Q: What does DFT (r2SCAN) give for Li2MgMn3GeAs2 (No. 129)?
A: The density is 4.52 g/cm³, the energy above competing phases is 38 meV/atom, the cohesive energy is 3.24 eV/atom and the states at Fermi level is 0.15 per eV per atom.

Q: What does r2SCAN+rVV10 give for In2TeSe5 (P1)?
A: The density is 5.48 g/cm³, the energy above competing phases is 24 meV/atom, the cohesive energy is 3.07 eV/atom and the states at Fermi level is 0.02 per eV per atom.

Q: What does DFT (r2SCAN) give for Ni5Ga2Te2 (No. 164)?
A: The density is 7.83 g/cm³, the energy above competing phases is 31 meV/atom, the cohesive energy is 4.01 eV/atom and the states at Fermi level is 0.63 per eV per atom.

Task: estimate the DFT (r2SCAN) result for SrGePN3 (No. 82).
Answer: density 3.85 g/cm³, energy above competing phases 211 meV/atom and cohesive energy 4.57 eV/atom

Q: What does DFT (r2SCAN) give for GdYGa18B4N24 (No. 1)?
A: The density is 6.05 g/cm³, the energy above competing phases is 225 meV/atom and the cohesive energy is 4.80 eV/atom.

Task: estimate the r2SCAN+rVV10 result for Hf0.67La0.33O0.995N0.56 glass (remark: a learned potential made the glass).
Answer: density 8.51 g/cm³

Q: What does DFT (r2SCAN) give for CaMo2B6 (No. 71)?
A: The density is 5.27 g/cm³.

Q: What does r2SCAN+rVV10 give for amorphous Al40Zn37Si23 oxide (remark: a learned potential made the glass)?
A: The density is 3.688 g/cm³, the Young's modulus is 103.720 GPa, the mean coordination of the cations is 4.260, the mean bond length is 1.831 Å and the formation energy is -2.644 eV/atom.